Simulation summary

r²SCAN gives rhombohedral GaRh₃Ce₂ (R3̄m) a conventional cell volume (hexagonal axes) of 324.9 Å³ and a number of atoms in the cell of 18.
r²SCAN gives monoclinic Cu₂Ni₄Co (C2/m) a conventional cell volume (14 atoms) of 151.1 Å³.
r2SCAN+U predicts that rhombohedral UBaCl₆ (R3̄) has a conventional cell volume (hexagonal axes) of 815.0 Å³ and a number of formula units Z of 3.
r²SCAN gives SrAs4 (P41212) a conventional cell volume of 601.6 Å³ and a number of formula units Z of 4.
r2SCAN+rVV10 predicts that monoclinic Sn₂GaBr₅ (P2₁/c) has a conventional cell volume (Z = 4) of 1018 Å³.
PBEsol predicts that rhombohedral AlScN₂ (R3̄m) has a conventional cell volume (hexagonal axes) of 116.8 Å³ and a number of formula units Z of 3.
r²SCAN gives trigonal ZnSnBeSe₃ (P3m1) (remark: doubtful: it relaxed to a cell whose proportions differ from the given one's by over 8%) a conventional cell volume of 159.2 Å³ and a number of formula units Z of 1.
PBEsol predicts that orthorhombic GaInPd₄Nb₂ (Pmmm) has a conventional cell volume (8 atoms) of 125.7 Å³.
HISS predicts that orthorhombic copper manganese tin sulfide (Cu₂MnSnS₄) (Fmm2) has a conventional cell volume (Z = 4) of 661.4 Å³.
HSE06 gives monoclinic Sc₃Se₂Te₂ (C2/m) a conventional cell volume (14 atoms) of 360.3 Å³.
BLYP gives rhombohedral CdMgTe₂ (R3m) a conventional cell volume (hexagonal axes) of 452.3 Å³ and a number of formula units Z of 3.
SevenNet-l3i5 (machine-learned potential) predicts that tetragonal NiFe₃Mn₄ (P4̄m2) has a conventional cell volume (Z = 1) of 85.60 Å³.
r²SCAN gives monoclinic IrAcLiO₅ (C2/c) a conventional cell volume (32 atoms) of 409.9 Å³.
PBEsol gives orthorhombic HgCd₃Se₄ (Pmc2₁) a conventional cell volume of 453.0 Å³ and a number of atoms in the cell of 16.
r2SCAN+rVV10 predicts that triclinic Ti₄Ga₂NaKO₁₂ (P1̄) has a conventional cell volume of 503.2 Å³ and a number of atoms in the cell of 40.
PET-OMAD-S (machine-learned potential) predicts that MgCd2Se3 (P3m1) has a conventional cell volume (6 atoms) of 164.9 Å³.